Calculated properties

When Cd3 Hg1 S8 Zn4 [R3m] is calculated with PET-OMat-S (machine-learned potential) (remark: without LO-TO splitting), the highest zone-center phonon frequency is 320 cm-1.

When Au1 Ga1 Te4 Zn2 [I-42m] is calculated with r2SCAN+rVV10 (remark: without LO-TO splitting), the highest zone-center phonon frequency is 212 cm-1.